Compound; Symmetry; Method; Remark; Result
triiron aluminide; I4/mmm; r2SCAN+SOC; -; total magnetic moment 6.94 μB per formula unit
FeVO4·H2O; P-1; r2SCAN+U; -; total spin moment 0.00 μB/formula unit
CuHo2BaO5; Pnma; r2SCAN+D4; "in its own antiferromagnetic order; 4f moments left out"; net magnetic moment 0.00 μB per formula unit
Al4Be15O21; Cm; r²SCAN; -; net moment 0.00 μB/formula unit